Calculated properties

formula; space group; theory; result
Cd5Zr2S4Cl10; P-3m1; a calculation of effective masses (r²SCAN on HSE06+D3's structure, without spin-orbit coupling); "holes' distance to the next band at their edge 0.56 eV; electrons' least distance to the next band, among the states near their edge 0.03 eV; holes' least distance to the next band, among the states near their edge 0.09 eV; distance from the electrons' edge to the other spin's 0.00 eV; distance from the holes' edge to the other spin's 0.00 eV"
trigonal ZrSn₂SeS₅; P3m1; r²SCAN+rVV10; "holes' distance to the next band at their edge 0.00 eV; electrons' least distance to the next band, among the states near their edge 0.19 eV; holes' least distance to the next band, among the states near their edge 0.00 eV"
Mg2B2O5; P-1; r2SCAN; "holes' distance to the next band at their edge 0.47 eV; electrons' least distance to the next band, among the states near their edge 1.26 eV; holes' least distance to the next band, among the states near their edge 0.16 eV; distance from the electrons' edge to the other spin's 0.00 eV; distance from the holes' edge to the other spin's 0.00 eV"
rhombohedral Tl₂Zr(BO₃)₂; R3̄m; r2SCAN; "holes' distance to the next band at their edge 0.37 eV; electrons' least distance to the next band, among the states near their edge 0.53 eV; holes' least distance to the next band, among the states near their edge 0.35 eV"
ScTeCl; C2/m; r²SCAN+rVV10; "holes' distance to the next band at their edge 0.45 eV; electrons' least distance to the next band, among the states near their edge 0.05 eV; holes' least distance to the next band, among the states near their edge 0.28 eV; hole mass in the lightest direction within the layers 0.26 mₑ; ratio of the heaviest to the lightest hole mass within the layers 5.1"